DFT results

1. orthorhombic TiMg₂SiN₄ [No. 31]: hybrid DFT (HSE06) theoretical lowest direct bandgap 4.31 eV, theoretical band-gap energy (incl. SOC) 4.01 eV
2. Cr2SnF8 [P-1]: hybrid DFT (HSE06) theoretical lowest direct bandgap 3.73 eV
3. monoclinic RuPbCsBr₆ [No. 5]: r2SCAN+rVV10 theoretical lowest direct bandgap 0.43 eV, theoretical band-gap energy (incl. SOC) 0.32 eV
4. trigonal BeCaSbH [No. 156]: DFT (r2SCAN) theoretical lowest direct bandgap 2.06 eV, theoretical band-gap energy (incl. SOC) 1.42 eV
5. monoclinic ScHo₂Tl₃S₆ [No. 12]: hybrid DFT (HSE06) (remark: 4f levels left out) theoretical lowest direct bandgap 2.38 eV, theoretical band-gap energy (incl. SOC) 1.63 eV, theoretical smallest direct gap including spin–orbit coupling (SOC) 2.19 eV
6. MgV3O8 [C2/c]: hybrid DFT (HSE06) theoretical lowest direct bandgap 2.95 eV
7. FeGa2Se2S2 [C2]: DFT (r2SCAN) theoretical lowest direct bandgap 0.87 eV
8. monoclinic HfCdGeO₅ [No. 15]: hybrid DFT (HSE06) theoretical lowest direct bandgap 4.23 eV, theoretical band-gap energy (incl. SOC) 4.20 eV, theoretical smallest direct gap including spin–orbit coupling (SOC) 4.22 eV
9. monoclinic Np₂LiK₃S₆ [No. 12]: hybrid DFT (HSE06) theoretical lowest direct bandgap 2.54 eV
10. tetragonal Co₂Na₄Cs₂O₅ [No. 136]: hybrid DFT (HSE06) theoretical lowest direct bandgap 3.54 eV
11. Cs2Ce2VSe6 [C2/m]: hybrid DFT (HSE06) theoretical lowest direct bandgap 0.17 eV
12. Ag2BeSiTe4 [I-4]: r2SCAN+rVV10 theoretical lowest direct bandgap 1.40 eV, theoretical band-gap energy (incl. SOC) 1.09 eV